Compound; Space group; Case; Functional; Result
La4Pd2Ag5; P2/m; (100) surface, 22.1 Å film; HISS; average DOS within approximately ±0.2 eV of the Fermi level 0.576 states/eV per atom
Rh₂Co₃Ni; C2/m; +1% strain applied along the [001] axis; DFT (PBEsol); "average DOS within approximately ±0.2 eV of the Fermi level 1.355 states/eV per atom; spin polarization near the Fermi level -19.94 %; largest atomic spin magnetic moment 1.820 μ_B; energy difference ΔE with respect to the unstrained lattice 0.772 meV atom⁻¹; uniaxial tensile stress (negative in compression) 1.925 GPa"
InB₃As₄; R3m; pressure: 10 GPa; r2SCAN+SOC; average DOS within approximately ±0.2 eV of the Fermi level 0.177 states/eV per atom
TaVGa; Imma; -; r2SCAN+SOC; average DOS within approximately ±0.2 eV of the Fermi level 0.674 states/eV per atom
ReFe₂Si₃; Cmmm; -; HSE12s; "average DOS within approximately ±0.2 eV of the Fermi level 0.295 states/eV per atom; spin polarization near the Fermi level -2.60 %; largest atomic spin magnetic moment 2.889 μ_B"
LaCd; Cmcm; -; r2SCAN meta-GGA; "average DOS within approximately ±0.2 eV of the Fermi level 1.041 states/eV per atom; mean Fermi velocity ⟨vF⟩ 3.337 10⁵ m/s; unscreened plasma energy averaged over polarisation directions 3.708 eV; ⟨ρλ⟩ (orientational average) 14.92 10⁻¹⁶ Ω m²"
LaAuGa₂; R-3m; (0001) in-plane biaxial strain of +1.5%; HSE06 hybrid DFT; "average DOS within approximately ±0.2 eV of the Fermi level 0.380 states/eV per atom; mean Fermi velocity ⟨vF⟩ 6.751 10⁵ m/s; energy difference ΔE with respect to the unstrained lattice 5.916 meV atom⁻¹; mean in-plane stress σ∥ (positive = tensile) 2.587 GPa"
Zr₂PtPdAl₂; P-6m2; -; mBEEF; average DOS within approximately ±0.2 eV of the Fermi level 0.518 states/eV per atom
Rh₂CuIn₃; Cmmm; -; r2SCAN-L; average DOS within approximately ±0.2 eV of the Fermi level 0.448 states/eV per atom
ZrCu₂Sn; P6₃/mmc; -; DFT (PBEsol); average DOS within approximately ±0.2 eV of the Fermi level 0.255 states/eV per atom
Ag5Cu3; P4/mmm; +1.5% uniaxial strain along [110]; DFT-LDA; average DOS within approximately ±0.2 eV of the Fermi level 0.280 states/eV per atom
KCo₂S₂; I4/mmm; -; r2SCAN+rVV10; "average DOS within approximately ±0.2 eV of the Fermi level 0.440 states/eV per atom; spin polarization near the Fermi level -84.93 %; largest atomic spin magnetic moment 2.216 μ_B"